Simulation summary

- Hf₂W₂C₃ (C2/m): r2SCAN meta-GGA reflectance at 450 nm 47 %, reflectance at 550 nm 46 %, reflectance at 633 nm 47 %, reflectance at 650 nm 47 %